Computed values

KLi5Se3 (space group Amm2)
functional: r2SCAN+rVV10
lowest optical vibration: 75 cm⁻¹
highest vibration at Γ, with the longitudinal shift: 457 cm⁻¹
total width of the hyperbolic ranges: 165 cm⁻¹

Zr5Ti9S28 (space group No. 12)
functional: r2SCAN+rVV10
lowest optical vibration: 51 cm⁻¹
highest vibration at Γ, with the longitudinal shift: 385 cm⁻¹

Zr7O9F10 (space group Pbam)
functional: r2SCAN+rVV10
lowest optical vibration: -121 cm⁻¹
highest vibration at Γ, with the longitudinal shift: 888 cm⁻¹

ordered TlBr0.75Cl0.25 (space group No. 123)
functional: r2SCAN+rVV10
lowest optical vibration: 16 cm⁻¹
highest vibration at Γ, with the longitudinal shift: 163 cm⁻¹

AlC2N3Te (space group No. 59)
functional: r2SCAN+rVV10
lowest optical vibration: 26 cm⁻¹
highest vibration at Γ, with the longitudinal shift: 2355 cm⁻¹
total width of the hyperbolic ranges: 273 cm⁻¹
lowest polar vibration: 56 cm⁻¹

Li2NiRuAs2 (space group No. 26)
functional: r2SCAN
lowest optical vibration: 82 cm⁻¹
highest vibration at Γ, without the longitudinal shift: 376 cm⁻¹
root-mean-square frequency of the vibrations: 238 cm⁻¹

TlAu3Se2 (space group No. 164)
functional: r2SCAN+rVV10
lowest optical vibration: 20 cm⁻¹
highest vibration at Γ, with the longitudinal shift: 250 cm⁻¹
frequency of Tl in step with its own copies: 31 cm⁻¹

LaMg2Ni (space group No. 63)
functional: r2SCAN
lowest optical vibration: 66 cm⁻¹
highest vibration at Γ, without the longitudinal shift: 262 cm⁻¹
frequency of La in step with its own copies: 87 cm⁻¹

3R-MoSe2 (space group R3m)
functional: r2SCAN+rVV10
lowest optical vibration: 170 cm⁻¹
highest vibration at Γ, with the longitudinal shift: 354 cm⁻¹

Ba3CaBr8 (space group P-43m)
functional: r2SCAN+rVV10
lowest optical vibration: 22 cm⁻¹
top vibration frequency: 187 cm⁻¹

RbSrCl3 (space group No. 62)
functional: r2SCAN+rVV10
lowest optical vibration: 26 cm⁻¹
top vibration frequency: 262 cm⁻¹

NaBePdBr5 (space group No. 6)
functional: r2SCAN+rVV10
lowest optical vibration: 27 cm⁻¹
highest vibration at Γ, with the longitudinal shift: 580 cm⁻¹
total width of the hyperbolic ranges: 126 cm⁻¹
lowest polar vibration: 146 cm⁻¹